DFT results

When cubic HgBaKAs [F-43m] is calculated with r2SCAN+rVV10, the energy separation ΔE to the next valence band is 0.56 eV. We ran r2SCAN+rVV10 on tetragonal Na2KSbSe4 [I-42m] and found that its energy separation ΔE to the next valence band is 0.00 eV. When Sr3Al4O9 [P-1] is calculated with r2SCAN, the energy separation ΔE to the next valence band is 0.00 eV. We ran r2SCAN on orthorhombic BaMgF4 (barium magnesium fluoride) [Cmc21] and found that its energy separation ΔE to the next valence band is 0.00 eV. We ran r2SCAN+rVV10 on C22H28N6O8Zn [P-1] and found that its energy separation ΔE to the next valence band is 0.24 eV. When monoclinic C12H16CdN2O8 [C2/m] is calculated with r2SCAN+rVV10, the energy separation ΔE to the next valence band is 0.03 eV. We ran r2SCAN+rVV10 on Ca6Sb3As [P21/c] and found that its energy separation ΔE to the next valence band is 0.07 eV. We ran r2SCAN+rVV10 on monoclinic AgLaSrSe3 [P21/m] and found that its energy separation ΔE to the next valence band is 0.24 eV.